| Compound | Symmetry | Theory | Result |
|---|---|---|---|
| BaSr3O4 | #221 | rigid-ion Morse (force field) | unit cell volume (8 atoms) 144.4 Å³ |
| Ag7Mg7Fe3AlO3F27 | #143 | r2SCAN | unit cell volume 577.0 Å³; number of formula units Z 1 |
| InGaTeS | #160 | PBE+D3(BJ) | unit cell volume (hexagonal axes) 333.9 Å³; number of formula units Z 3 |
| CsZnBP2O8 | #2 | LDA | unit cell volume (Z = 2) 354.5 Å³; volume per atom 13.64 Å³ |
| NaGeAs | #160 | LDA | unit cell volume (hexagonal axes) 204.8 Å³; number of formula units Z 3; volume per atom 22.76 Å³ |
| Pb4CdS2Te3 | #8 | PBEsol | unit cell volume (Z = 2) 585.1 Å³ |
| La3Ag2NiGa2Sn | Ima2 | r2SCAN | unit cell volume (Z = 4) 837.0 Å³ |
| CaHo2Ni2 | C2/m | r2SCAN | unit cell volume 463.8 Å³; number of atoms in the cell 20; volume per atom 23.19 Å³ |